PET-OMAD-S (machine-learned potential) gives Ga5Sb3Se3 (space group Pmm2) a volume of the conventional unit cell of 304.3 Å³ and a number of atoms in the cell of 11.
SevenNet-0 (machine-learned potential) predicts that Ti2VGe2 (space group P4/mbm) has a volume of the conventional unit cell (Z = 2) of 156.6 Å³ and a volume per atom of 15.66 Å³.
SevenNet-l3i5 (machine-learned potential) gives Cu2S (space group Fm-3m) a volume of the conventional unit cell (12 atoms) of 171.2 Å³.
r²SCAN gives tetragonal Ga₂Ti₆N (space group P4/mmm) a volume of the conventional unit cell of 133.6 Å³ and a number of formula units Z of 1.